Simulation summary

1. Sc2S2Te (Immm, no. 71): hybrid DFT (HSE06) volume of the unit cell (10 atoms) 251.0 Å³
2. HfRuN2 (P-3m1): PET-OMat-S (machine-learned potential) volume of the unit cell 44.78 Å³, number of atoms in the cell 4
3. CoBe2 (P6/mmm, no. 191): DFT (r2SCAN) volume of the unit cell 25.53 Å³, number of formula units Z 1
4. MoPt2-type CrNi2: DFT (r2SCAN) volume of the unit cell (6 atoms) 66.60 Å³
5. Au2TiAl (P4/mmm, no. 123): DFT (r2SCAN) volume of the unit cell (4 atoms) 65.92 Å³, volume per atom 16.48 Å³
6. WTi3C4 (P-6m2, no. 187): r²SCAN+D3(BJ)-ATM volume of the unit cell (8 atoms) 85.07 Å³
7. Li2AlPt3Pd6 (C2/m): PET-OMAD-S (machine-learned potential) volume of the unit cell (Z = 2) 336.7 Å³, volume per atom 14.03 Å³
8. NiAlGe (F-43m, no. 216): MACE-MPA-0 (machine-learned potential) volume of the unit cell (12 atoms) 181.7 Å³
9. KMn4P3 (P4/mmm): r²SCAN+rVV10 volume of the unit cell 155.1 Å³, number of formula units Z 1
10. IrAu3 (Pm-3m, no. 221): DFT (r2SCAN) volume of the unit cell (4 atoms) 66.58 Å³
11. AgFeI4 (I-4, no. 82): MACE-MPA-0 (machine-learned potential) (remark: not the ground state) volume of the unit cell (Z = 2) 513.0 Å³, volume per atom 42.75 Å³
12. ScTiW2C3 (Cm, no. 8): DFT (r2SCAN) volume of the unit cell (14 atoms) 168.1 Å³, volume per atom 12.01 Å³
13. MgCdZn2O4 (P3m1): DFT (PBE) volume of the unit cell 107.4 Å³, number of formula units Z 1, volume per atom 13.42 Å³
14. Mg3Pb3Se5Te (P3m1, no. 156): hybrid DFT (HSE06) volume of the unit cell (12 atoms) 396.5 Å³
15. C10H14MnO9 (P-1, no. 2): r²SCAN+rVV10 volume of the unit cell (Z = 2) 583.4 Å³, volume per atom 8.580 Å³
16. ZnMg5Se4Te2 (P3m1, no. 156): PET-OMat-S (machine-learned potential) volume of the unit cell 344.9 Å³, number of atoms in the cell 12, volume per atom 28.74 Å³